trigonal KLiSeF6 (P312, trigonal) by DFT-r2SCAN => distance to the convex hull 90 meV per atom, atomization energy per atom 3.50 eV atom⁻¹, crystal density 2.87 g/cm^3
hexagonal MgHf2Zr6 (P-6m2, hexagonal) by DFT-r2SCAN => DOS at the Fermi level 0.98 per eV per atom
monoclinic Rb2KYF6 by DFT-r2SCAN => rubidium phonon band centre 75 cm^-1, potassium phonon band centre 149 cm^-1, yttrium phonon band centre 198 cm^-1, fluorine phonon band centre 219 cm^-1
Mn2SiO4 olivine (110), terminated by 2 O, with SiO beneath, from the bulk band edges by r2SCAN+U => surface EA 3.6 eV
Sr2CaBN3 (P4/mmm), (110) surface, ending in Sr2CaBN3 over Sr2CaBN3, from the bulk band edges by DFT-HSE06 => surface ionisation energy 2.6 eV
trigonal Nd2TeS2 (P-3m1, trigonal) by r2SCAN+rVV10 (remark: 4f levels left out) => distance to the convex hull 2 meV per atom, crystal density 5.55 g/cm^3, formation energy E_f calculated with spin–orbit coupling (SOC) -2.181 eV atom⁻¹
rhombohedral Lu2RuNi3 (R-3m, rhombohedral) by r2SCAN+rVV10 => heat of formation -0.4 eV atom⁻¹
orthorhombic NiB (Cmcm, orthorhombic), selenium atom occupying a boron lattice site, 1 in every 12 substituted by DFT-HSE06 => mean density of states in a window of roughly ±0.4 eV centred on E_F 0.254 states/eV per atom